First-principles data

compound & space group & system & functional & remark & result & lab value \\
\hline
Mn-W-Al compound Mn$_{2}$WAl & Fm$\bar{3}$m & - & DFT-r2SCAN & - & ρ 9.34 g/cm3; energy relative to competing phases 85 meV atom⁻¹; cohesion energy 4.58 eV atom⁻¹; Fermi-level density of states 0.38 per eV per atom & - \\
TiVC$_{2}$ (titanium vanadium carbide) & P$\bar{4}$m2 & - & PET-MAD-S 1.6 (machine-learned potential) & - & C44 88.47 GPa; polycrystalline Poisson's ratio ν (Hill average) 0.326; polycrystalline longitudinal sound velocity 8.550 km s⁻¹; shear sound speed (polycrystalline) 4.344 km s⁻¹; θ$_{D}$^el 628.3 K & - \\
Y$_{3}$Al$_{4}$C$_{5}$ (yttrium aluminum carbide) & P6$_{3}$/mmc & - & DFT-r2SCAN & - & ρ 4.46 g/cm3; energy relative to competing phases 8 meV atom⁻¹; cohesion energy 5.87 eV atom⁻¹; Fermi-level density of states 0.13 per eV per atom & - \\
B3 BeSe & - & under biaxial strain of -2.25% in the (001) plane & DFT-PBEsol & - & mean atomic volume 16 Å³ per atom & - \\
NaCl-type CaSe & - & - & DFT-PBEsol & - & polycrystalline longitudinal sound velocity 5.024 km s⁻¹; shear sound speed (polycrystalline) 2.984 km s⁻¹; θ$_{D}$^el 334.8 K & - \\
AgBr (silver bromide) & F$\bar{4}$3m & - & GFN1-xTB (tight binding) & - & polycrystalline Poisson's ratio ν (Hill average) 0.429; polycrystalline longitudinal sound velocity 3.022 km s⁻¹; shear sound speed (polycrystalline) 1.065 km s⁻¹; θ$_{D}$^el 114.0 K & AgBr (Fm-3m): Poisson's ratio 0.401 (isotropic-solid value), longitudinal speed of sound 3.06 km/s (low temperature, LA phonon velocity near zone centre), Debye temperature 144 K (298 K, calorimetric, room temperature fit) \\
MgBe$_{2}$P$_{2}$ (magnesium beryllium phosphide) & P$\bar{3}$m1 & - & r2SCAN+rVV10 & - & formation energy -0.6 eV atom⁻¹ & - \\
Ru-Ti-Al compound Ru$_{2}$TiAl & P4/mmm & - & DFT-PBEsol & - & calculated bandgap 0.0 eV & - \\
HeFeF$_{3}$ & Pm$\bar{3}$m & - & r2SCAN+U & - & ρ 3.36 g/cm3 & - \\
AgPb & P4/mmm & - & DFT-PBEsol & doubtful: the cell and its end members may not have kept one structure & alloy formation energy referenced to the Fm$\bar{3}$m phases of lead and silver 114.7 meV atom⁻¹ & - \\
ordered In$_{0.5}$Al$_{0.5}$N & R3m & under biaxial strain of +1.6% in the (0001) plane & DFT-PBEsol & - & lowest optical-branch frequency at the BZ center (negative for an imaginary mode) 142.5 1/cm; Tr(κ$_{L}$)/3 at 300 K 66.19 W m-1 K-1; phonon thermal conductivity perpendicular to the c-axis at 300 K 70.69 W m-1 K-1; c-axis lattice thermal conductivity at 300 K 57.20 W m-1 K-1; mean phonon thermal conductivity κ$_{ph}$ at 300 K, excluding phonon-isotope scattering 66.85 W m-1 K-1 & - \\
Li$_{2}$MgS$_{2}$ (lithium magnesium sulfide) & P$\bar{3}$m1 & - & DFT-r2SCAN & - & calculated bandgap 4.2 eV & - \\
Y-Au-Zn compound YAuZn & Imm2 & - & DFT-r2SCAN & - & mean atomic volume 21 Å³ per atom & - \\
K$_{3}$AuSe$_{2}$ (potassium gold selenide) & R$\bar{3}$c & - & r2SCAN+rVV10 & - & magnetic moment 0.0 μ_B/atom & - \\
PbTh$_{2}$N$_{2}$ (lead thorium nitride) & I4/mmm & - & DFT-r2SCAN & - & energy relative to competing phases -24 meV atom⁻¹ & - \\
CrSeBr & Pmmn & - & DFT-r2SCAN & - & mean atomic volume 25 Å³ per atom & - \\